TiRu (P4/mmm)
functional: SOGGA
conventional cell volume (Z = 1): 28.06 Å³

ScRe2SiC (Cmcm)
functional: PBEsol
unit-cell volume: 295.3 Å³
number of formula units Z: 4

Ga5P2As2Sb (I-4m2)
functional: PET-OMat-S (machine-learned potential)
cell volume: 475.1 Å³
number of atoms in the cell: 20

CaRuCoSi2 (I-4m2)
functional: PBEsol
unit cell volume (Z = 2): 156.3 Å³
volume per atom: 15.63 Å³

BaOsF6 (R-3)
functional: r2SCAN
unit cell volume (hexagonal axes, 24 atoms): 344.3 Å³
volume per atom: 14.35 Å³

scandium(III) selenide (P21/m)
functional: PET-OMat-S (machine-learned potential)
unit cell volume (Z = 2): 251.0 Å³
volume per atom: 25.10 Å³

Ti6Ga2C (Fm-3m)
functional: r2SCAN
cell volume: 546.1 Å³
number of atoms in the cell: 36

ScPt2Ge (Cmcm)
functional: r2SCAN
unit cell volume: 266.2 Å³
number of formula units Z: 4

PbV2Cl6 (R3)
functional: r2SCAN+rVV10
unit cell volume (hexagonal axes): 658.3 Å³
number of formula units Z: 3
volume per atom: 24.38 Å³

lanthanum yttrium oxide (R-3)
functional: WC
conventional cell volume (hexagonal axes): 473.3 Å³
number of atoms in the cell: 30

IrWSe5 (P-1)
functional: r2SCAN+rVV10
unit cell volume: 1197 Å³
number of formula units Z: 8

molybdenum dibromide dioxide (Cc)
functional: r2SCAN+rVV10
unit cell volume: 447.4 Å³
number of formula units Z: 4
volume per atom: 22.37 Å³

Sn3W2O9 (P63/m)
functional: r2SCAN
cell volume V: 474.0 Å³
number of atoms in the cell: 28
volume per atom: 16.93 Å³

KTP-type KCr(PO4)F
functional: r2SCAN+U
unit cell volume (64 atoms): 851.8 Å³

IrPt4Al5 (P4/mmm)
functional: r2SCAN
conventional cell volume: 142.2 Å³
number of atoms in the cell: 10

Ti5Cd2 (C2/m)
functional: PBEsol
volume of the conventional unit cell: 242.0 Å³
number of formula units Z: 2
volume per atom: 17.28 Å³